DFT results

Q: What does r²SCAN give for orthorhombic Ga3RhSc2 (Fmmm)?
A: The volume is 17.1 Å³ per atom.

Q: What does r²SCAN give for triclinic Ac3Be4NdO10 (P1)?
A: The volume is 12.0 Å³ per atom.

Task: estimate the r²SCAN result for cubic CCo6Mo6 (Fd-3m).
Answer: volume 12.4 Å³ per atom

Q: What does r²SCAN give for SrPdGa (Pbcm)?
A: The volume is 22.7 Å³ per atom.

Task: estimate the r2SCAN+rVV10 result for triclinic Mo3N5SiSn (P-1).
Answer: volume 12.3 Å³ per atom

Task: estimate the r2SCAN+rVV10 result for tetragonal Br2CeCl4Rb2 (I4/mmm).
Answer: volume 31.9 Å³ per atom

Task: estimate the rMS-RPBEl result for Ba4AsS3 (Pm-3m).
Answer: volume 35.0 Å³ per atom

Q: What does r2SCANh give for Tl4Sr8PdNb10WO40 (P4/m)?
A: The volume is 14.4 Å³ per atom.

Task: estimate the r²SCAN result for tetragonal Hf3InTc2 (P4/mmm).
Answer: volume 18.8 Å³ per atom

Q: What does r²SCAN give for trigonal AsCaMg2P (P3m1)?
A: The volume is 22.3 Å³ per atom.

Q: What does r2SCAN+rVV10 give for FePdSe4 (C2/m)?
A: The volume is 19.7 Å³ per atom.

Q: What does r²SCAN give for tetragonal Ag4CaSc3 (P4/mmm)?
A: The volume is 20.9 Å³ per atom.